First-principles data

Crystal & Space group & Method & Result \\
\hline
La2Pd4GaAs3 & P-4m2 & r2SCAN meta-GGA & PDOS(EF) of arsenic 4p orbitals per eV per atom of As 0.39 \\
IrZnGe & P4/nmm & r2SCAN meta-GGA & PDOS(EF) of iridium 5d orbitals per eV per atom of Ir 0.31; PDOS(EF) of zinc 3d orbitals per eV per atom of Zn 0.012; PDOS(EF) of germanium 4s orbitals per eV per atom of Ge 0.034; PDOS(EF) of germanium 4p orbitals per eV per atom of Ge 0.33 \\
HfCu2 & P6/mmm & r2SCAN meta-GGA & PDOS(EF) of hafnium 5d orbitals per eV per atom of Hf 0.80; PDOS(EF) of copper 3d orbitals per eV per atom of Cu 0.075 \\
ZrZn2Ge2 & Cmcm & r2SCAN meta-GGA & PDOS(EF) of zirconium 4d orbitals per eV per atom of Zr 0.46; PDOS(EF) of zinc 3d orbitals per eV per atom of Zn 0.011; PDOS(EF) of germanium 4s orbitals per eV per atom of Ge 0.051; PDOS(EF) of germanium 4p orbitals per eV per atom of Ge 0.23 \\
CaIrPdGa2 & P4/nmm & r2SCAN meta-GGA & PDOS(EF) of calcium 3d orbitals per eV per atom of Ca 0.20; PDOS(EF) of iridium 5d orbitals per eV per atom of Ir 0.39; PDOS(EF) of palladium 4d orbitals per eV per atom of Pd 0.17; PDOS(EF) of gallium 4s orbitals per eV per atom of Ga 0.061; PDOS(EF) of gallium 4p orbitals per eV per atom of Ga 0.36 \\
Ca6AgIn3 & P2_1/m & r2SCAN meta-GGA & PDOS(EF) of calcium 3d orbitals per eV per atom of Ca 0.32; PDOS(EF) of silver 4d orbitals per eV per atom of Ag 0.030; PDOS(EF) of indium 5s orbitals per eV per atom of In 0.021; PDOS(EF) of indium 5p orbitals per eV per atom of In 0.22 \\
Heusler Ru2NbGa & Fm-3m & r2SCAN meta-GGA & PDOS(EF) of ruthenium 4d orbitals per eV per atom of Ru 0.028; PDOS(EF) of niobium 4d orbitals per eV per atom of Nb 0.10; PDOS(EF) of gallium 4s orbitals per eV per atom of Ga 0.00; PDOS(EF) of gallium 4p orbitals per eV per atom of Ga 0.007 \\
Zr2Pd3Cu & P4mm & r2SCAN meta-GGA & PDOS(EF) of zirconium 4d orbitals per eV per atom of Zr 0.46; PDOS(EF) of palladium 4d orbitals per eV per atom of Pd 0.081; PDOS(EF) of copper 3d orbitals per eV per atom of Cu 0.032 \\